DFT results

We ran r2SCAN+rVV10 on Sr2Ag4BiSb3 [P-4m2] and found that its mean Bader charge on strontium atoms is 1.45 e, its mean Bader charge on silver atoms is -0.27 e, its mean Bader charge on bismuth atoms is -0.10 e and its mean Bader charge on antimony atoms is -0.58 e.
We ran r2SCAN+rVV10 on triclinic C22H15Cl2O6P [P1, No. 1] and found that its mean Bader charge on carbon atoms is 0.14 e, its mean Bader charge on hydrogen atoms is 0.14 e, its mean Bader charge on phosphorus atoms is 3.01 e, its mean Bader charge on oxygen atoms is -1.26 e and its mean Bader charge on chlorine atoms is -0.26 e.
When tetragonal Zr2VZn [P4/mmm, No. 123] is calculated with r2SCAN, the mean Bader charge on zirconium atoms is 0.93 e, the mean Bader charge on vanadium atoms is -0.68 e and the mean Bader charge on zinc atoms is -1.17 e.
When TaRhSe4 [Pmn21] is calculated with r2SCAN+rVV10, the mean Bader charge on rhodium atoms is 0.19 e, the mean Bader charge on tantalum atoms is 1.86 e and the mean Bader charge on selenium atoms is -0.51 e.
We ran r2SCAN on orthorhombic Al2GeO4 [Ama2, No. 40] and found that its mean Bader charge on aluminum atoms is 2.57 e, its mean Bader charge on germanium atoms is 1.35 e and its mean Bader charge on oxygen atoms is -1.62 e.
We ran r2SCAN on hexagonal Na2SeS [P-6m2, No. 187] and found that its mean Bader charge on sodium atoms is 0.86 e, its mean Bader charge on selenium atoms is -0.85 e and its mean Bader charge on sulfur atoms is -0.86 e.
When monoclinic K2UO2Br4 [C2/m, No. 12] is calculated with r2SCAN+rVV10, the mean Bader charge on potassium atoms is 0.87 e, the mean Bader charge on uranium atoms is 2.77 e, the mean Bader charge on oxygen atoms is -0.92 e and the mean Bader charge on bromine atoms is -0.67 e.
When orthorhombic C8H9IO2 [Cmc21, No. 36] is calculated with r2SCAN+rVV10, the mean Bader charge on carbon atoms is 0.20 e, the mean Bader charge on hydrogen atoms is 0.06 e, the mean Bader charge on oxygen atoms is -1.17 e and the mean Bader charge on iodine atoms is 0.17 e.
When NdRhSi3 [I4mm] is calculated with r2SCAN, the mean Bader charge on neodymium atoms is 1.59 e, the mean Bader charge on rhodium atoms is -1.56 e and the mean Bader charge on silicon atoms is -0.01 e.
We ran r2SCAN on tetragonal TlOsO4 [I41/a, No. 88] and found that its mean Bader charge on thallium atoms is 0.90 e, its mean Bader charge on osmium atoms is 2.60 e and its mean Bader charge on oxygen atoms is -0.87 e.
We ran r2SCAN+rVV10 on monoclinic LuCl3 [C2/m, No. 12] and found that its mean Bader charge on lutetium atoms is 2.13 e and its mean Bader charge on chlorine atoms is -0.71 e.
We ran r2SCAN on hexagonal YCd3P3 [P63/mmc, No. 194] and found that its mean Bader charge on yttrium atoms is 1.90 e, its mean Bader charge on cadmium atoms is 0.62 e and its mean Bader charge on phosphorus atoms is -1.25 e.
When rhombohedral Sr2Pd2Au15 [R-3m, No. 166] is calculated with r2SCAN, the mean Bader charge on strontium atoms is 1.51 e, the mean Bader charge on palladium atoms is -0.04 e and the mean Bader charge on gold atoms is -0.20 e.
When tetragonal La2YSnO [P4/mmm, No. 123] is calculated with r2SCAN, the mean Bader charge on lanthanum atoms is 1.11 e, the mean Bader charge on yttrium atoms is 1.34 e, the mean Bader charge on tin atoms is -2.03 e and the mean Bader charge on oxygen atoms is -1.53 e.
When orthorhombic La3AgSn2 [Pnma, No. 62] is calculated with r2SCAN, the mean Bader charge on lanthanum atoms is 1.30 e, the mean Bader charge on silver atoms is -0.83 e and the mean Bader charge on tin atoms is -1.53 e.
When tetragonal Ti4NbAu3 [P4/mmm, No. 123] is calculated with r2SCAN, the mean Bader charge on titanium atoms is 1.24 e, the mean Bader charge on niobium atoms is -0.61 e and the mean Bader charge on gold atoms is -1.45 e.
When tetragonal La2ScPt7P3 [I-4m2, No. 119] is calculated with r2SCAN, the mean Bader charge on lanthanum atoms is 1.70 e, the mean Bader charge on scandium atoms is 1.75 e, the mean Bader charge on platinum atoms is -0.64 e and the mean Bader charge on phosphorus atoms is -0.23 e.
When 1:2 ordered perovskite Ba3CaTa2O9 is calculated with r2SCAN, the mean Bader charge on barium atoms is 1.60 e, the mean Bader charge on calcium atoms is 1.57 e, the mean Bader charge on tantalum atoms is 2.96 e and the mean Bader charge on oxygen atoms is -1.37 e.
When monoclinic CrNb2Se2S4 [Pm, No. 6] is calculated with r2SCAN+rVV10, the mean Bader charge on chromium atoms is 1.15 e, the mean Bader charge on niobium atoms is 1.73 e, the mean Bader charge on selenium atoms is -0.55 e and the mean Bader charge on sulfur atoms is -0.88 e.
We ran r2SCAN on AuAsO4 [C2/c] and found that its mean Bader charge on gold atoms is 1.34 e, its mean Bader charge on arsenic atoms is 2.80 e and its mean Bader charge on oxygen atoms is -1.03 e.
When La2MgRh4Sb3 [P-4m2] is calculated with r2SCAN, the mean Bader charge on lanthanum atoms is 1.57 e, the mean Bader charge on magnesium atoms is 1.52 e, the mean Bader charge on rhodium atoms is -1.05 e and the mean Bader charge on antimony atoms is -0.16 e.
When tetragonal TaNb5W2 [I4/mmm, No. 139] is calculated with r2SCAN, the mean Bader charge on tantalum atoms is -0.15 e, the mean Bader charge on niobium atoms is 0.33 e and the mean Bader charge on tungsten atoms is -0.76 e.
We ran r2SCAN+U on Cs2VF6 [Cmcm] and found that its mean Bader charge on cesium atoms is 0.94 e, its mean Bader charge on vanadium atoms is 2.43 e and its mean Bader charge on fluorine atoms is -0.72 e.
We ran r2SCAN on tetragonal BaRuRhAs2 [I-4m2, No. 119] and found that its mean Bader charge on barium atoms is 1.34 e, its mean Bader charge on ruthenium atoms is -0.12 e, its mean Bader charge on rhodium atoms is -0.32 e and its mean Bader charge on arsenic atoms is -0.45 e.
When tetragonal La2Pt6GeB [I4mm, No. 107] is calculated with r2SCAN, the mean Bader charge on lanthanum atoms is 1.72 e, the mean Bader charge on platinum atoms is -0.72 e, the mean Bader charge on germanium atoms is 0.53 e and the mean Bader charge on boron atoms is 0.32 e.
We ran r2SCAN on hexagonal BaZnBe2O4 [P-62c, No. 190] and found that its mean Bader charge on barium atoms is 1.56 e, its mean Bader charge on zinc atoms is 1.18 e, its mean Bader charge on beryllium atoms is 1.76 e and its mean Bader charge on oxygen atoms is -1.57 e.
When Ti6RuSb2 [P-62m] is calculated with r2SCAN, the mean Bader charge on titanium atoms is 1.05 e, the mean Bader charge on ruthenium atoms is -2.66 e and the mean Bader charge on antimony atoms is -1.83 e.
When Hf3TaAl8 [R3m] is calculated with r2SCAN, the mean Bader charge on hafnium atoms is 0.93 e, the mean Bader charge on tantalum atoms is -0.08 e and the mean Bader charge on aluminum atoms is -0.34 e.
We ran r2SCAN on RhZnAl2 [I-4m2] and found that its mean Bader charge on rhodium atoms is -2.45 e, its mean Bader charge on zinc atoms is -0.40 e and its mean Bader charge on aluminum atoms is 1.42 e.
When cubic TiIrZnAl [F-43m, No. 216] is calculated with r2SCAN, the mean Bader charge on titanium atoms is 1.42 e, the mean Bader charge on iridium atoms is -3.05 e, the mean Bader charge on zinc atoms is -0.22 e and the mean Bader charge on aluminum atoms is 1.84 e.
We ran r2SCAN on tetragonal TiIr3Al2 [P4/mmm, No. 123] and found that its mean Bader charge on titanium atoms is 1.57 e, its mean Bader charge on iridium atoms is -2.04 e and its mean Bader charge on aluminum atoms is 2.27 e.
When hexagonal CsGdSeS [P63mc, No. 186] is calculated with r2SCAN+rVV10, the mean Bader charge on cesium atoms is 0.77 e, the mean Bader charge on gadolinium atoms is 1.91 e, the mean Bader charge on selenium atoms is -1.31 e and the mean Bader charge on sulfur atoms is -1.37 e.